CdCu7 (Fm-3m) was studied in GFN1-xTB (tight binding), where its min. optical phonon freq. at Γ (imag. as negative) equals 49.31 cm⁻¹.